| Formula | Symmetry | Functional | Result |
|---|---|---|---|
| Pb1 S4 W1 | No. 88 | PET-OMAD-S (machine-learned potential) | unit cell volume (24 atoms) 588.9 Å³ |
| InNbRuS5 | R3m | r²SCAN+rVV10 | cell volume V (hexagonal axes) 474.5 Å³; number of formula units Z 3; volume per atom 19.77 Å³ |
| Ba1 H3 Na1 Pt1 | No. 194 | r2SCAN meta-GGA | conventional cell volume 196.7 Å³; number of atoms in the cell 12; volume per atom 16.39 Å³ |
| C18H10F2N2 | No. 14 | HSE06+D3 | unit cell volume (64 atoms) 626.8 Å³ |
| Al1 B8 Hf3 | No. 191 | DFT (PBEsol) | cell volume 113.2 Å³; number of formula units Z 1 |
| Ga2 Mg1 Y3 | No. 123 | DFT (PBEsol) | unit cell volume (Z = 1) 140.0 Å³ |
| Pb3 S1 Se1 Te1 | No. 156 | DFT (PBEsol) | conventional cell volume 174.1 Å³; number of atoms in the cell 6; volume per atom 29.02 Å³ |
| Be1 Si1 Th1 | No. 129 | r²SCAN+rVV10 | unit cell volume (Z = 2) 112.4 Å³ |